Computed values

amorphous Zn55Sn30Ga15 oxide / r2SCAN+rVV10 (remark: a learned potential made the glass) / vibrational entropy at 300 K 2.59 k_B per atom / zero-point energy 63.6 meV/atom
Al5Fe5Y2 (space group Pmmm, orthorhombic) / r²SCAN / energy above hull 86 meV/atom / cohesive energy 4.40 eV/atom / states at Fermi level 0.53 per eV per atom / unenhanced Sommerfeld coefficient 15.1 mJ/(mol K²) / density 5.04 g/cm³
La2Ir2CuSi3 (space group Amm2) / r²SCAN / energy above hull 0.0 meV/atom / cohesive energy 5.96 eV/atom / states at Fermi level 0.47 per eV per atom / unenhanced Sommerfeld coefficient 8.88 mJ/(mol K²) / density 8.94 g/cm³ / formation energy with spin-orbit coupling -0.953 eV/atom
amorphous In0.57Al0.3Zr0.13O1.565 / r2SCAN+rVV10 (remark: a learned potential made the glass) / vibrational entropy at 300 K 2.33 k_B per atom / zero-point energy 69.9 meV/atom
GaCo4Nb (space group F-43m, cubic) / PBEsol+DMFT / electronic heat capacity coefficient γ 20.862 mJ/(mol K²)
ZrNiAl-type SnPtLa / r²SCAN / energy above hull 0.0 meV/atom / cohesive energy 5.45 eV/atom / states at Fermi level 0.27 per eV per atom / unenhanced Sommerfeld coefficient 1.89 mJ/(mol K²) / density 10.48 g/cm³ / formation energy with spin-orbit coupling -1.141 eV/atom
Sc3PtZn (space group Cmcm) / r²SCAN / energy above hull 88 meV/atom / cohesive energy 4.55 eV/atom / states at Fermi level 0.64 per eV per atom / unenhanced Sommerfeld coefficient 7.60 mJ/(mol K²) / density 6.80 g/cm³ / formation energy with spin-orbit coupling -0.699 eV/atom
Ce4Pu3O12 (space group P-1) / r2SCAN+U / energy above hull 0.0 meV/atom / states at Fermi level 1.05 per eV per atom / unenhanced Sommerfeld coefficient 46.7 mJ/(mol K²) / density 8.38 g/cm³ / states at Fermi level with spin-orbit coupling 0.98 per eV per atom
AuNi3Hf2 (space group P4mm, tetragonal) / r²SCAN / energy above hull 81 meV/atom / cohesive energy 5.49 eV/atom / states at Fermi level 0.37 per eV per atom / unenhanced Sommerfeld coefficient 5.28 mJ/(mol K²) / density 13.44 g/cm³ / formation energy with spin-orbit coupling -0.486 eV/atom
MoSnS2Se2 (space group C2/m) / PBEsol+DMFT / electronic heat capacity coefficient γ 6.288 mJ/(mol K²)
Al3Fe4Ge (space group Im-3m, cubic) / PBEsol+DMFT / electronic heat capacity coefficient γ 34.120 mJ/(mol K²)
Ni2SrP4 (space group Fddd, orthorhombic) / r²SCAN / vibrational entropy (50 K) 13.3 J/(mol K) / vibrational entropy (100 K) 49.7 J/(mol K) / vibrational entropy (200 K) 123.9 J/(mol K) / vibrational entropy (298 K) 181.3 J/(mol K) / vibrational entropy (600 K) 295.4 J/(mol K) / vibrational entropy (1000 K) 382.2 J/(mol K)
ZnCeSbO (space group P4/nmm, tetragonal) / r²SCAN / energy above hull 0.0 meV/atom / cohesive energy 4.59 eV/atom / states at Fermi level 0.03 per eV per atom / unenhanced Sommerfeld coefficient 0.28 mJ/(mol K²) / density 6.80 g/cm³ / formation energy with spin-orbit coupling -1.880 eV/atom
Mn4O7F (space group Pc) / r2SCAN+U / energy above hull 53 meV/atom / states at Fermi level 0.03 per eV per atom / unenhanced Sommerfeld coefficient 0.8 mJ/(mol K²) / density 5.05 g/cm³
Ni4Ta3 (space group I4/mmm, tetragonal), [100] axis strained uniaxially by -1% / PBEsol+DMFT / electronic heat capacity coefficient γ 9.471 mJ/(mol K²)
GaCoSc2Se (space group P4/nmm, tetragonal) / r²SCAN / energy above hull 18 meV/atom / cohesive energy 4.66 eV/atom / states at Fermi level 0.45 per eV per atom / unenhanced Sommerfeld coefficient 5.25 mJ/(mol K²) / density 5.47 g/cm³
Al3Pd2IrHf3 (space group P-62m, hexagonal) / r²SCAN / energy above hull 38 meV/atom / cohesive energy 5.84 eV/atom / states at Fermi level 0.53 per eV per atom / unenhanced Sommerfeld coefficient 11.16 mJ/(mol K²) / density 10.89 g/cm³ / formation energy with spin-orbit coupling -0.823 eV/atom
La2W2O9 (space group P-1) / first-order quasi-harmonic phonons in HSE06 (with r2SCAN's k-mesh correction) / Reuss bulk modulus at 300 K by HSE06 89.4 GPa / mean linear thermal expansion from 300 to 1000 K by HSE06 7.5 10⁻⁶/K / mean linear thermal expansion at 300 K by HSE06 6.6 10⁻⁶/K / mean Grüneisen parameter at 300 K by HSE06 0.77 / heat capacity at constant pressure at 300 K by HSE06 247 J/(mol K) / thermal pressure coefficient at 300 K by HSE06 1.78 MPa/K
Ba2CaB2O6 (space group C2/m, monoclinic) / r²SCAN / vibrational entropy (50 K) 21 J/(mol K) / vibrational entropy (100 K) 69 J/(mol K) / vibrational entropy (200 K) 160 J/(mol K) / vibrational entropy (298 K) 230 J/(mol K) / vibrational entropy (600 K) 382 J/(mol K) / vibrational entropy (1000 K) 510 J/(mol K)
In2PtLa (space group Cmcm, orthorhombic) / r²SCAN / energy above hull 4 meV/atom / cohesive energy 4.50 eV/atom / states at Fermi level 0.67 per eV per atom / unenhanced Sommerfeld coefficient 6.28 mJ/(mol K²) / density 9.84 g/cm³ / formation energy with spin-orbit coupling -0.890 eV/atom
Ca5Sn3O (space group I4/mcm) / r²SCAN / energy above hull 85 meV/atom / cohesive energy 3.81 eV/atom / states at Fermi level 0.44 per eV per atom / unenhanced Sommerfeld coefficient 9.36 mJ/(mol K²) / density 3.76 g/cm³ / formation energy with spin-orbit coupling -1.255 eV/atom
Au (space group P63/mmc, hexagonal) / r2SCAN+rVV10, quasi-harmonic to first order, at constant pressure, with the electrons' part, if any / heat capacity at constant pressure at 300 K by r2SCAN 25.2 J/(mol K) [experimental value: Au (fcc, Fm-3m): heat capacity 25.6 J/(mol K)]
YLa2Te3 (space group Immm, orthorhombic) / r2SCAN+rVV10 / energy above hull 19 meV/atom / cohesive energy 5.12 eV/atom / states at Fermi level 0.65 per eV per atom / unenhanced Sommerfeld coefficient 9.12 mJ/(mol K²) / density 6.46 g/cm³ / formation energy with spin-orbit coupling -1.727 eV/atom
Zr2TiN (space group Immm) / r²SCAN / energy above hull 31 meV/atom / cohesive energy 6.25 eV/atom / states at Fermi level 0.60 per eV per atom / unenhanced Sommerfeld coefficient 5.60 mJ/(mol K²) / density 5.99 g/cm³